DFT (PBE) predicts that Na3LiPt2S6 (space group C2/m, monoclinic) has a conventional cell volume of 454.3 Å³, a number of formula units Z of 2 and a volume per atom of 18.93 Å³.